DFT results

Task: estimate the r2SCAN+rVV10 result for CaSe$_{4}$Sn$_{3}$ (space group Pm).
Answer: elastic constant C$_{11}$ 61.8 GPa, elastic constant C$_{12}$ 40.3 GPa, elastic constant C$_{13}$ 15.8 GPa, elastic constant C$_{22}$ 83.0 GPa, elastic constant C$_{23}$ 12.4 GPa and elastic constant C$_{33}$ 83.1 GPa

Q: What does HSE06 give for a La-on-Sc antisite defect (LaSc) in orthorhombic LaO$_{3}$Sc?
A: The double donor level (2+/+) above E$_{v}$ is 0.15 eV, the double donor level (2+/+) below E$_{c}$ is 5.70 eV, the donor level (+/0) above E$_{v}$ is 0.44 eV and the donor level (+/0) below E$_{c}$ is 5.41 eV.

Q: What does r2SCAN give for V₂MoCr (space group F4̄3m, #216)?
A: The interband ε$_{2}$ at 3 eV is 25 and the interband ε$_{2}$ at 5 eV is 14.

Q: What does r2SCAN give for rock-salt ZrN (space group Fm-3m) (at 600 K)?
A: The size of cubic forces relative to harmonic forces in per cent for classical thermal motion is 19, the four-phonon share of heat-carrying phonon scattering in per cent is 41 and the Wigner coherence term as a percentage of total κ$_{L}$ is 0.00.

Task: estimate the r2SCAN result for RbVO$_{2}$(SO$_{4}$)·3H$_{2}$O (space group P2$_{1}$).
Answer: magnitude of the V quadrupole coupling constant 9.34 MHz, highest-frequency V NQR line 1.81 MHz, zz component of the S electric-field-gradient tensor in its principal axis system -3.14 ×10²¹ V/m², EFG asymmetry parameter η at the S site 0.26, magnitude of the S quadrupole coupling constant 5.26 MHz and highest-frequency S NQR line 2.66 MHz

Q: What does r2SCAN give for HoIrSi$_{3}$ (space group I4mm)?
A: The elastic constant C$_{11}$ is 223 GPa, the elastic constant C$_{12}$ is 81.2 GPa, the elastic constant C$_{13}$ is 103 GPa, the elastic constant C$_{33}$ is 258 GPa, the elastic constant C$_{44}$ is 65.8 GPa and the elastic constant C$_{66}$ is 54.1 GPa.

Task: estimate the r2SCAN result for Ba$_{4}$Ga$_{3}$Pt (space group Pmm2).
Answer: highest phonon energy ħω_max 24 meV

Q: What does r2SCAN with HSE06 band edges give for F on the O site (FO) in Li$_{2}$O$_{2}$ (space group P$\bar{6}$2m) (Wyckoff position 4h (1/3, 2/3, 0.19)) (remark: further charges may be stable)?
A: The 300 K emission peak width (FWHM) for capture of a CBM electron by the 0 charge state is 0.94 eV.

Q: What does r2SCAN give for the (10$\bar{1}$0) face of Co$_{3}$Nb$_{2}$Ru (space group P6$_{3}$/mmc) (4.1 Å thick film)?
A: The workfunction is 4.04 eV.

Task: estimate the r2SCAN+rVV10 result for glassy Zn$_{16.7}$Sn$_{10.7}$Ge$_{7.2}$Al$_{5.2}$O$_{60.2}$ (remark: a learned potential made the glass).
Answer: ρ 5.46 g/cm³

Q: What does r2SCAN give for O$_{8}$RhRuSr$_{2}$ (space group P1)?
A: The VB1–VB2 splitting in the spin channel of the VBM is 0.01 eV.

Task: estimate the r2SCAN result for O$_{11}$Sr$_{6}$Ta$_{2}$ (space group P1) (remark: signs depend on the cell's orientation).
Answer: ionic Pockels coefficient r22 -0.53 pm/V, ionic Pockels coefficient r21 -0.39 pm/V, ionic Pockels coefficient r62 -0.31 pm/V, ionic Pockels coefficient r61 -0.21 pm/V, ionic Pockels coefficient r32 0.11 pm/V and ionic Pockels coefficient r23 -0.26 pm/V

Q: What does r2SCAN give for Cu13Ag7 (space group P1)?
A: The mass density is 9.66 g/cm³, the E$_{compound}$ − E$_{competing}$ phases is 109 meV/atom, the E$_{coh}$ is 3.43 eV atom⁻¹ and the DOS(E$_{F}$) is 0.29 per eV per atom.

Q: What does PBEsol give for Zr on the Ta site (ZrTa) in C$_{2}$SiTa (space group P$\bar{4}$m2) (1-in-8 replacement)?
A: The mean density of states in a window of roughly ±0.4 eV centred on E$_{F}$ is 0.265 states/eV per atom.

Task: estimate the r2SCAN+rVV10 result for Hf$_{2}$Sb$_{3}$Te (space group Cm).
Answer: average Hf Bader charge 1.48 e, average Sb Bader charge -0.67 e and average Te Bader charge -0.96 e

Q: What does HSE06 give for ZrTa2O7 (space group Pa-3)?
A: The HSE06 maximum zone-center phonon frequency without the non-analytical term correction is 1023 1/cm, the HSE06 integrated intensity of the strongest infrared band is 8986 km/mol per formula unit, the volume-normalized sum of all IR mode intensities calculated with HSE06 is 72.32 km/mol per Å³, the HSE06 intensity of the strongest IR band as a share of the total IR intensity is 63 % and the ν (strongest IR line, HSE06) is 733 1/cm.

Q: What does r2SCAN give for IrRu$_{3}$V$_{4}$ (space group Pmmm)?
A: The vanadium 3d occupation number per atom is 3.8, the barycentre of the filled part of the V 3d band referenced to the Fermi energy is -2.66 eV, the ruthenium 4d occupation number per atom is 7.3, the barycentre of the filled part of the Ru 4d band referenced to the Fermi energy is -3.54 eV, the iridium 5d occupation number per atom is 7.9 and the barycentre of the filled part of the Ir 5d band referenced to the Fermi energy is -4.13 eV.

Q: What does r2SCAN give for BaCaS$_{3}$SeSr$_{2}$ (space group Pm)?
A: The hole effective mass (harmonic mean over directions) is 0.546 m_0, the highest Γ-point phonon frequency of the simulation cell is 247.0 1/cm and the energy of mixing ΔE$_{mix}$ (reference states: BaSr$_{2}$CaSe$_{4}$ and BaSr$_{2}$CaS$_{4}$, both in space group P2/m) is 11.50 meV/atom.

Task: estimate the PBEsol result for Mg$_{5}$Se$_{3}$Te$_{2}$ (space group R3m).
Answer: volume 28.9 A^3/atom

Q: What does PBEsol give for CuGaHg$_{2}$S$_{4}$ (space group I$\bar{4}$2m)?
A: The shear modulus (VRH average) is 22.66 GPa, the E$_{Hill}$ is 61.51 GPa, the elastic stiffness coefficient c$_{11}$ is 87.52 GPa, the elastic stiffness coefficient c$_{12}$ is 60.79 GPa, the elastic stiffness coefficient c$_{13}$ is 63.86 GPa and the elastic stiffness coefficient c$_{33}$ is 95.26 GPa.

Q: What does r2SCAN give for Cu$_{2}$LaO$_{2}$Se$_{2}$Y (space group P4mm) (remark: signs depend on the cell's orientation)?
A: The electro-optic coefficient r$_{33}$ is -1.00 pm/V, the electro-optic coefficient r$_{13}$ is 0.96 pm/V and the electro-optic coefficient r$_{51}$ is -0.56 pm/V.

Task: estimate the GW (G0W0 from r2SCAN) result for CaZr(AsO4)2 (space group I-4m2).
Answer: theoretical E$_{g}$^dir 6.67 eV, Z(VBM) 0.77, QP renormalization factor Z$_{CBM}$ 0.82, theoretical band gap with SOC 6.67 eV and theoretical E$_{g}$^dir (with SOC) 6.67 eV

Q: What does r2SCAN give for GaLaPt (space group P$\bar{6}$m2)?
A: The formation energy per atom is -1.10 eV atom⁻¹.

Q: What does r2SCAN give for LaRhF6 (space group Fm-3m)?
A: The electron effective mass m* is 1.60 m_0.

Task: estimate the vdW-DF2 result for the (001) face of BaGeIr (space group P2$_{1}$3) (10.1 Å thick film).
Answer: workfunction 3.15 eV

Task: estimate the r2SCAN result for HfZr6Al (space group P4/mmm).
Answer: volume 22.1 A^3/atom

Task: estimate the r2SCAN result for Ga$_{11}$PdSr (space group C2/m).
Answer: plasma energy ħω_p 5.60 eV, Fermi velocity v$_{F}$ (rms) 8.56 ×10⁵ m/s, product of resistivity and mean free path 14.5 ×10⁻¹⁶ Ω m², lowest plasma frequency ω$_{p}$ 4.83 eV, max. plasma freq. 6.25 eV and ρλ product along the best axis 12.1 ×10⁻¹⁶ Ω m²

Q: What does r2SCAN+rVV10 give for HgPb4 (space group R-3m)?
A: The formation energy per atom is 0.01 eV atom⁻¹.

Task: estimate the r2SCAN result for Li$_{2}$PdSn (space group F$\bar{4}$3m).
Answer: mass density 6.24 g/cm³, E$_{compound}$ − E$_{competing}$ phases -28 meV/atom, E$_{coh}$ 3.22 eV atom⁻¹ and DOS(E$_{F}$) 0.33 per eV per atom

Q: What does r2SCAN+U+rVV10 give for Cl$_{5}$CuMnRb (space group C2/c)?
A: The mean atoms-in-molecules (AIM) basin volume for Rb is 26.5 Å3, the mean atoms-in-molecules (AIM) basin volume for Cu is 13.8 Å3, the mean atoms-in-molecules (AIM) basin volume for Mn is 11.1 Å3 and the mean atoms-in-molecules (AIM) basin volume for Cl is 30.3 Å3.

Task: estimate the r2SCAN+rVV10 with HSE06 band edges result for Fm-3m PtSn2(111) on P4/nmm SnO(001) (remark: this method failed a lab check: a barrier's change between two metals on one substrate).
Answer: Schottky barrier height for electrons -0.09 eV and Schottky barrier height for holes 0.33 eV

Q: What does r2SCAN give for AgCuHgGeS4 (space group I-4) (remark: may be too low, without LO-TO splitting)?
A: The highest phonon frequency ω$_{max}$ is 381 1/cm.